{"formula": "Pt6CuGe", "sg": "Fm-3m", "xc": "r2SCAN", "net moment per formula unit [μB]": 0.00}